Computed values

formula & symmetry & functional & remark & calculated band gap [eV] \\
\hline
Nd₂(XeF₂)₅(AsF₆)₆ & C2/m, no. 12 & HSE06 hybrid DFT & 4f levels left out & 4.83 \\
In₂AsPS₆ & Pmmn, no. 59 & HSE06 hybrid DFT & - & 1.95 \\